Simulation summary

Compound	Space group	Functional	Formation energy [eV per atom]
LuCo2P2	I4/mmm, #139	r²SCAN	-1.00